crystal	symmetry	method	450 nm reflectance [%]	550 nm reflectance [%]	633 nm reflectance [%]	650 nm reflectance [%]
Ge2Ni5Sr	Immm, no. 71	r²SCAN	50	58	62	63
Y2NiCu3Al4	P-4m2	r²SCAN	42	48	65	68
CeCu2In	Fm-3m, no. 225	r²SCAN	37	38	51	54
ScV2	I4/mmm, no. 139	r²SCAN	54	52	51	50
V5Si3	I4/mcm	r²SCAN	53	55	56	57
Mo8W	I4/mmm, no. 139	r²SCAN	60	59	59	59
Co4HfMg	F-43m, no. 216	r²SCAN	54	56	62	62
Mg2Cu	I4/mcm	r²SCAN	80	86	87	88
Au2BiPd6	C2/m, no. 12	r²SCAN	57	64	67	68
Ca2Cu2Ga	Immm, no. 71	r²SCAN	58	66	67	68
AlLaNNi	P4/nmm, no. 129	r²SCAN	34	32	31	31
SmRu4Sn6	I-42m	r²SCAN	50	47	44	45